First-principles data

Dilute-limit Cd incorporation in Fe5 Ir4 (I4/mmm) was studied in r²SCAN, where its Cd solution energy E_sol equals 0.79 eV, its solution energy of Cd at the solubility limit equals 0.87 eV and its Cd-induced volume change per dopant atom equals 4.8 Å^3.
Within HSE06, Na1 O4 Rb1 S1 (P21/m) is found to have a calculated lowest direct bandgap of 7.31 eV and a calculated band gap with SOC of 7.03 eV.